First-principles data

1. CuHgSeI (space group Pna21): r²SCAN+rVV10 change of the mean refractive index with pressure 8.12 10⁻³ per GPa, largest stress-optic coefficient 43.9 per TPa, largest acousto-optic figure of merit for longitudinal sound 23.80 10⁻¹⁵ s³/kg, largest Brillouin figure n⁷p²/ρv 461.8 10⁻⁹ m² s/kg
2. Li2SiS3 (space group Cmc21): r²SCAN+rVV10 change of the mean refractive index with pressure 12.83 10⁻³ per GPa, largest stress-optic coefficient 6.41 per TPa, largest acousto-optic figure of merit for longitudinal sound 4.33 10⁻¹⁵ s³/kg, largest Brillouin figure n⁷p²/ρv 318 10⁻⁹ m² s/kg